La2FeVO6 (space group P21/c) | r2SCAN+U | unit cell volume 243.6 Å³ | number of atoms in the cell 20
YLuCu2Te4 (space group P2/m) | MACE-MPA-0+D3(BJ) (machine-learned potential) | volume of the conventional unit cell (8 atoms) 210.3 Å³